Simulation summary

| crystal | space group | case | method | no-phonon line energy for electron trapping by the defect in charge state 0 [eV] | lattice reorganization energy λ (e⁻ capture, initial q = 0) [eV] | mean phonon energy E_ph for capture of an electron by the 0 charge state [meV] | lower bound on the HR factor for electron capture at charge 0 | classical electron capture barrier ΔE_b (initial charge 0) [eV] | PL band maximum ħω_max for radiative capture of a CBM electron in charge state 0 [eV] |
|---|---|---|---|---|---|---|---|---|---|
| ZnO2 | Pa-3 | hydrogen in an interstitial position (H_{i}) | r2SCAN with HSE06 band edges | 3.34 | 0.92 | 46 | 20.1 | 1.58 | 2.42 |